amorphous SiO2/largely crystalline HfO2 with an oxide layer of 75% Al and 25% Ti was studied in r2SCAN with HSE06's opening (remark: a learned potential made the glass), where its calculated slab band-gap energy equals 4.526 eV. Within r2SCAN with HSE06's opening, amorphous SiO2/largely crystalline HfO2 with a layer of In-Sc oxide containing 50% In and 50% Sc (remark: a learned potential made the glass) is found to have a calculated slab band-gap energy of 4.362 eV.